Calculated properties

r²SCAN run on monoclinic Nb2(PO4)3 (C2/c, no. 15) finished: net magnetic moment = 1.00 μB/formula unit
r²SCAN run on monoclinic Cu4GeO4 (C2/m, no. 12) (remark: the magnetic order is undecided) finished: magnetic moment per formula unit = 0.87 μB
r²SCAN+U run on double perovskite Sr2MnTeO6 (P21/c, no. 14) finished: total spin moment = 0.00 μB/formula unit
optB86b-vdW run on BiMnO3 (R3) (remark: not the ground state) finished: magnetic moment = 1.0 μB per formula unit
r²SCAN run on hexagonal SiHTe (P64, no. 172) finished: M_tot = 0.00 μB per formula unit
r²SCAN run on orthorhombic NaOH (Pmn21, no. 31) finished: magnetic moment = 0.00 μB/formula unit
r²SCAN+rVV10 run on monoclinic ScNpBr6 (C2/m, no. 12) finished: total magnetic moment = 4.0 μB per formula unit
HSE run on B2O3 (I-42d) finished: total magnetic moment = 0.00 μB per formula unit